Computed values

At the DFT (r2SCAN) level, La$_{4}$RhGe [P2$_{1}$/m, monoclinic] shows a cohesive energy (E$_{coh}$) of 4.80 eV per atom and a crystallographic density D$_{x}$ of 6.58 g/cm³. At the r²SCAN+rVV10 level, Ba8N2S [C2/m] shows a cohesive energy (E$_{coh}$) of 3.51 eV per atom and a crystallographic density D$_{x}$ of 3.39 g/cm³.